First-principles data

r²SCAN shifted to the HSE06 gap predicts that K2Mo3O12Ti (space group No. 166) has a direct absorption edge (α = 1 μm⁻¹) of 3.36 eV, a computed blueshift of the absorption onset from the bandgap of 0.22 eV, a direct absorption edge (α = 10 μm⁻¹) of 3.70 eV, a coefficient of direct absorption for 589 nm light of 0.00 per μm and a photovoltaic efficiency limit of a 0.5 μm film from direct optical transitions of 1.9 %.
HSE06 gives Y14Ge4O29F5 (space group P1) a max. abs. magnetic moment per O atom (within atomic spheres) of 0.83 μB.
HSE06 gives the (20-1) surface of Al4SiO8 (space group C2/m) (ending in O over Al, from the bulk band edges) a surface electron affinity (EA) of 3.73 eV.
optB88-vdW gives the (010) surface of Ba3Au4Cu2 (space group C2/m) (4.6 Å film) an E_vac − E_F of 2.89 eV.
r2SCAN predicts that PdCuZn (space group I4mm) has a reflectance at 450 nm of 56 %, a reflectance at 550 nm of 62 %, a reflectance at 633 nm of 66 % and a reflectance at 650 nm of 68 %.
LDA predicts that MgPb2Se3 (space group No. 164) ((0001) biaxial strain, ε = -2.4%) has an elastic strain energy of 8.757 meV atom⁻¹ and an average in-plane normal stress (+ tensile, − compressive) of -2.412 GPa.
r²SCAN+U+rVV10 predicts that C4H8CuN2O6 (space group No. 14) has a magnetic moment per atom of 0.00 μB per atom.
GW (G0W0 from r²SCAN) predicts that CoAsO4 (space group I41md) has a computed smallest direct gap of 2.17 eV, a VBM quasiparticle weight Z of 0.68, a quasi-particle pole strength at the conduction band bottom of 0.70, a computed band gap with SOC of 2.12 eV and a computed SOC-corrected minimum direct gap of 2.18 eV.
r2SCAN predicts that Sb3Sn (space group No. 25) (remark: doubtful) has a mean Fermi speed of 6.881 10⁵ m/s.
r2SCAN predicts that AsFeNi14 (space group No. 123) has a DOS at E_F of 1.19 per eV per atom.
PBEsol gives Co2PdSc4Zn (space group No. 166) (nonmagnetic calculation) an electronic DOS in a window of about ±0.4 eV centered on the Fermi energy of 0.680 states/eV per atom and a ΔE vs. the FM-initialized calculation of 0.00 meV per Co atom.
r²SCAN+rVV10 gives Se4Ta2Te2W (space group No. 156) a Drude plasma frequency of 1.60 eV, a root-mean-square Fermi velocity of 2.58 ×10⁵ m/s, a ρ_0 × λ of 54.3 ×10⁻¹⁶ Ω m², a minimum plasma frequency of 0.19 eV, a plasma frequency along the direction where it is highest of 1.95 eV and a ρλ product along the best axis of 36.4 ×10⁻¹⁶ Ω m².